Calculated properties

Task: estimate the HSE06 result for Br$_{6}$PuSr (space group R$\bar{3}$, No. 148).
Answer: calculated smallest valence-to-conduction band separation at the same k-point 2.10 eV

Q: What does HSE06 give for C6H4N3NaO3S (space group P21/c)?
A: The calculated band gap is 4.34 eV.

Task: estimate the r2SCAN result for AgMg$_{3}$Rh$_{2}$ (space group P4/mmm, No. 123).
Answer: electronic DOS at the Fermi energy 0.30 per eV per atom

Task: estimate the r²SCAN+rVV10 result for amorphous Ge–As–Te–Se (42 at.% Ge, 7 at.% As, 29 at.% Te and 22 at.% Se) (remark: a learned potential made the glass).
Answer: mass density (ρ) 5.09 g/cm^3